DFT results

We ran r²SCAN+rVV10 on BN (boron nitride) in P-6m2, No. 187 and found that its in-plane (ab) hole effective mass is 1.3 m_0 and its mh* (∥ c) is 12 m_0.
When Eu6PoO12 in R-3, No. 148 is calculated with DFT-r2SCAN, the in-plane (ab) hole effective mass is 13 m_0 and the mh* (∥ c) is 2.2 m_0.
When TiFe2Ca3O8 in P21, No. 4 is calculated with r²SCAN+U, the effective mass of holes in the b direction is 0.88 m_0 and the effective hole mass parallel to a is 1.5 m_0.
When FeCuPb2Sr2O6 in Pnc2, No. 30 is calculated with r²SCAN+U, the mh* (∥ c) is 0.41 m_0 and the effective mass of holes in the b direction is 0.55 m_0.
When Np2UCs2S6 in C2/m, No. 12 is calculated with r²SCAN+rVV10, the effective mass of holes in the b direction is 1.0 m_0 and the effective hole mass parallel to a is 1.1 m_0.
When BiOF (bismuth oxide fluoride) in Pbcm, No. 57 is calculated with DFT-r2SCAN, the effective hole mass parallel to a is 1.6 m_0, the effective mass of holes in the b direction is 5.6 m_0 and the mh* (∥ c) is 5.8 m_0.
We ran r²SCAN+rVV10 on Cd2BaP2 in P-3m1, No. 164 and found that its in-plane (ab) hole effective mass is 0.34 m_0 and its mh* (∥ c) is 0.70 m_0.
We ran DFT-r2SCAN on RbSbB2O6 in Pmn21 and found that its effective mass of holes in the b direction is 3.0 m_0, its mh* (∥ c) is 5.2 m_0 and its effective hole mass parallel to a is 13 m_0.
When Cs2NpBr4F2 in C2/m is calculated with r²SCAN+rVV10, the effective mass of holes in the b direction is 11 m_0, the hole mass 4° off the ab-plane normal is 15 m_0 and the mh* (4° from a) is 31 m_0.
We ran DFT-r2SCAN on Na4Au2BiAs in Amm2 and found that its effective hole mass parallel to a is 0.10 m_0, its mh* (∥ c) is 1.2 m_0 and its effective mass of holes in the b direction is 7.7 m_0.
We ran r²SCAN+U on Co2ZnSbO6 in P1, No. 1 and found that its mh at 17° to the (100) plane normal is 2.1 m_0, its hole mass 3° off the c-axis is 4.9 m_0 and its hole effective mass mh* at 20° to the [110] axis is 9.6 m_0.
We ran r²SCAN+U on InMnTeO6 in Pc, No. 7 and found that its mh* (10° from a) is 1.8 m_0, its effective mass of holes in the b direction is 2.1 m_0 and its hole mass 10° off the ab-plane normal is 5.8 m_0.